| formula | space group | theory | remark | result |
|---|---|---|---|---|
| Pt2Rh3Al5 | No. 123 | r²SCAN | - | cell volume V 137.0 Å³; number of atoms in the cell 10 |
| CaAu4Sn | F-43m | PET-OMat-S (machine-learned potential) | - | cell volume V (24 atoms) 512.1 Å³; volume per atom 21.34 Å³ |
| EuCu2Sn2 | No. 12 | r²SCAN | - | cell volume V 215.2 Å³; number of formula units Z 2 |
| Co3Ge | No. 139 | HSE06 | doubtful | cell volume V (8 atoms) 96.79 Å³; volume per atom 12.10 Å³ |